First-principles data

compound & symmetry & method & result \\
\hline
TaNb & P4/mmm & PBEsol & cell volume 35.97 Å³; number of formula units Z 1; volume per atom 17.99 Å³ \\
InRh2Cd & Fm-3m & MACE-MPA-0 (machine-learned potential) & cell volume (Z = 4) 270.9 Å³; volume per atom 16.93 Å³ \\
CuAl2-type In2Cu & I4/mcm & PBE & cell volume 245.5 Å³; number of formula units Z 4 \\
Nb4N5 & I4/m & PBE & cell volume (Z = 2) 203.7 Å³ \\